First-principles data

MnRhCoZn in F-43m, #216; r²SCAN (remark: doubtful); unit-cell volume (Z = 4) 207.8 Å³; volume per atom 12.99 Å³
In2Cr6Se5S7 in Imm2, #44; r²SCAN; unit-cell volume 1724 Å³; number of formula units Z 4
C14H13AuCl2N4O2 in P-1; r²SCAN+rVV10; unit-cell volume 737.3 Å³; number of formula units Z 2
Pt3SO3 in R-3c; SevenNet-l3i5 (machine-learned potential); unit-cell volume (hexagonal axes, Z = 6) 599.3 Å³
USi2 in Cmmm, #65; GGA-PBEsol; unit-cell volume 190.8 Å³; number of formula units Z 4; volume per atom 15.90 Å³
In3GaN4 in P3m1, #156; GFN1-xTB (tight binding); unit-cell volume 129.1 Å³; number of atoms in the cell 8
In3GaPAs3 in P3m1, #156; GGA-PBEsol; unit-cell volume 208.8 Å³; number of atoms in the cell 8; volume per atom 26.10 Å³
HfCu5Al in P4/mmm, #123; GGA-PBEsol; unit-cell volume 99.21 Å³; number of formula units Z 1